DFT results

BeO<sub>4</sub>Zn<sub>3</sub> [Pmn2<sub>1</sub>], zinc-site vacancy (V<sub>Zn</sub>), 2a (0, 0.15, 0)
functional: HSE06
(-1/0) thermodynamic transition level above the valence band edge: 0.70 eV
(-1/0) thermodynamic transition level below the conduction band edge: 2.79 eV
(-2/-1) thermodynamic transition level above the valence band edge: 1.27 eV
(-2/-1) thermodynamic transition level below the conduction band edge: 2.22 eV

Sc2Ru3Sn5 [I-43m]
functional: r²SCAN
volume-normalized absorption cross section of a small nanosphere in water (400–700 nm): 9.4 μm²/μm³
volume-normalized absorption cross section of a small nanosphere in water (700–1350 nm): 3.5 μm²/μm³

Co–Fe–Ga–B glass (49 at.% Co, 17 at.% Fe, 6 at.% Ga and 28 at.% B)
functional: r²SCAN
remark: a learned potential made the glass
ρ: 7.843 g/cc
mean coordination number (MCN): 11.91
average bond length: 2.390 Å
energy of formation from the elements: -0.029 eV/atom

Ba<sub>3</sub>OSb<sub>2</sub> [Pbam]
functional: HSE06 + spin-orbit coupling
Seebeck coefficient S<sub>a</sub> of the undoped material at 600 K: -197 μV K⁻¹
Seebeck coefficient S<sub>a</sub> of the undoped material at 900 K: -247 μV K⁻¹
Seebeck coefficient S<sub>b</sub> of the undoped material at 600 K: -657 μV K⁻¹
Seebeck coefficient S<sub>b</sub> of the undoped material at 900 K: -445 μV K⁻¹
S<sub>c</sub> (undoped, 600 K): 298 μV K⁻¹
S<sub>c</sub> (undoped, 900 K): 231 μV K⁻¹